Calculated properties

crystal	space group	theory	result
Rb₂PuI₄Cl₂	P1̄	r2SCAN+rVV10	energy above hull 45 meV/atom; cohesive energy 3.23 eV/atom; density 4.72 g/cm³; formation energy with spin-orbit coupling -1.702 eV/atom
Mg₂CdBr₆	P3̄1m	r2SCAN+rVV10	energy above hull 5 meV/atom; cohesive energy 3.02 eV/atom; density 4.33 g/cm³
Ba4RhI3	P2/c	r2SCAN+rVV10	energy above hull 0.0 meV/atom; cohesive energy 3.68 eV/atom; density 5.11 g/cm³; formation energy with spin-orbit coupling -1.282 eV/atom
CuZn(OH)₃Cl	P2₁/m	r2SCAN+rVV10	energy above hull 1 meV/atom; cohesive energy 3.68 eV/atom; density 3.65 g/cm³